DFT results

Formula; Space group; Functional; Result
NiSbO4; No. 109; r2SCAN+U; "occupation n_3d per Ni atom 8.0; centroid of the occupied Ni 3d PDOS (E_F = 0) -3.69 eV; occupation n_5s per Sb atom 0.7; centroid of the occupied Sb 5s PDOS (E_F = 0) -9.02 eV; occupation n_5p per Sb atom 1.0; centroid of the occupied Sb 5p PDOS (E_F = 0) -5.71 eV"
Hf2Zn3Ga3 intermetallic; No. 47; DFT-r2SCAN; "occupation n_5d per Hf atom 3.7; centroid of the occupied Hf 5d PDOS (E_F = 0) -2.50 eV; occupation n_3d per Zn atom 9.9; centroid of the occupied Zn 3d PDOS (E_F = 0) -7.65 eV; occupation n_4s per Ga atom 1.2; centroid of the occupied Ga 4s PDOS (E_F = 0) -6.96 eV"
C12H12Cl4N2O2Pu; No. 2; r2SCAN+rVV10; "occupation n_3p per Cl atom 5.5; Cl 3p-band center vs. VBM (occupied states) -1.17 eV"
RaPb(BO3)2; R-3; DFT-r2SCAN; "occupation n_2p per O atom 5.0; O 2p-band center vs. VBM (occupied states) -2.43 eV"
MoCr4Al intermetallic; No. 216; DFT-r2SCAN; "occupation n_4d per Mo atom 5.3; centroid of the occupied Mo 4d PDOS (E_F = 0) -2.58 eV; occupation n_3d per Cr atom 5.2; centroid of the occupied Cr 3d PDOS (E_F = 0) -2.31 eV; occupation n_3p per Al atom 2.3; centroid of the occupied Al 3p PDOS (E_F = 0) -3.65 eV"
Rb2PbI2F2; No. 139; r2SCAN+rVV10; "occupation n_5p per I atom 5.6; I 5p-band center vs. VBM (occupied states) -1.05 eV; occupation n_2p per F atom 5.7; F 2p-band center vs. VBM (occupied states) -3.79 eV"
Ca2Ni4Ga3Ge (calcium nickel gallium germanide); No. 115; DFT-r2SCAN; "occupation n_3d per Ni atom 8.9; centroid of the occupied Ni 3d PDOS (E_F = 0) -1.97 eV; occupation n_4s per Ga atom 1.4; centroid of the occupied Ga 4s PDOS (E_F = 0) -6.68 eV; occupation n_4p per Ga atom 2.6; centroid of the occupied Ga 4p PDOS (E_F = 0) -2.83 eV"
Ba2Ni(OH)6; No. 14; r2SCAN+U; "occupation n_1s per H atom 0.3; H 1s-band center vs. VBM (occupied states) -5.56 eV"
Cr2GeN; R-3m; DFT-r2SCAN; "occupation n_3d per Cr atom 4.8; centroid of the occupied Cr 3d PDOS (E_F = 0) -2.58 eV; occupation n_4s per Ge atom 1.4; centroid of the occupied Ge 4s PDOS (E_F = 0) -9.04 eV; occupation n_4p per Ge atom 2.8; centroid of the occupied Ge 4p PDOS (E_F = 0) -3.87 eV"
Co2Al intermetallic; No. 63; DFT-r2SCAN; "occupation n_3d per Co atom 7.8; centroid of the occupied Co 3d PDOS (E_F = 0) -2.65 eV; occupation n_3p per Al atom 2.5; centroid of the occupied Al 3p PDOS (E_F = 0) -4.33 eV"
Mg5MoRh6; Immm; DFT-r2SCAN; "occupation n_4d per Mo atom 5.0; centroid of the occupied Mo 4d PDOS (E_F = 0) -3.62 eV; occupation n_4d per Rh atom 8.7; centroid of the occupied Rh 4d PDOS (E_F = 0) -2.39 eV"
Ti3NiAl3Si2 (titanium nickel aluminum silicide); No. 189; DFT-r2SCAN; "occupation n_3p per Si atom 3.1; centroid of the occupied Si 3p PDOS (E_F = 0) -3.70 eV"